1. trigonal CdS5Zn4 (P3m1): Stillinger-Weber (force field) unit-cell volume (20 atoms) 414.5 Å³
2. KLaSn2O6 (I-42m): r2SCAN meta-GGA unit-cell volume 265.7 Å³, number of atoms in the cell 20
3. tetragonal CuO2Sn (P4mm): rev-vdW-DF2 unit-cell volume 64.01 Å³, number of formula units Z 1
4. monoclinic Al4BaLa4Li10O20Si (Cm): PBE0 unit-cell volume 912.8 Å³, number of atoms in the cell 80
5. TiWAl4 (Amm2): PET-MAD-S 1.6 (machine-learned potential) unit-cell volume (12 atoms) 182.8 Å³, volume per atom 15.24 Å³
6. Zr2MnFe3 (R-3m): r2SCAN meta-GGA unit-cell volume (hexagonal axes) 272.3 Å³, number of atoms in the cell 18, volume per atom 15.13 Å³
7. monoclinic CCoPdY2 (C2/m): DFT (PBEsol) unit-cell volume 171.5 Å³, number of formula units Z 2
8. tetragonal Al5Pt4Si3 (P-42m): DFT (PBEsol) unit-cell volume (12 atoms) 197.4 Å³
9. orthorhombic NiRu5W2 (Amm2): HSEsol+SOC unit-cell volume 211.7 Å³, number of formula units Z 2
10. monoclinic CaCu2La (P21/m): r2SCAN meta-GGA unit-cell volume 195.5 Å³, number of formula units Z 2
11. trigonal CoFe2Pd (P3m1): DFT (PBEsol) unit-cell volume 48.62 Å³, number of atoms in the cell 4, volume per atom 12.16 Å³
12. CsCeI4 (C2/c): r²SCAN+U unit-cell volume 1172 Å³, number of formula units Z 4